r²SCAN+rVV10 run on P-3m1 SrZn2P2(0001) on P42/nmc HfO2(101) finished: work of separation = 0.83 J/m², shortest distance across = 2.00 Å, interface dipole = 0.26 eV
r²SCAN+rVV10 run on I4122 CdAs2(100) on Fm-3m SnTe(111) finished: work of separation = 0.987 J/m², shortest distance across = 2.79 Å, interface dipole = -0.621 eV
r²SCAN+rVV10 run on cubic CsPbCl3(100) with a fcc Au(100) overlayer (remark: this method failed a lab check: work of separation) finished: work of separation = 0.587 J/m²
r²SCAN+rVV10 run on c-BN(110) with a cubic ScAl3(110) overlayer (remark: this method failed a lab check: work of separation) finished: work of separation = 1.34 J/m²